Calculations on Hf2CuZn3 (Fmmm) with DFT (r2SCAN) yield a cell volume per atom of 16.1 Å^3/atom.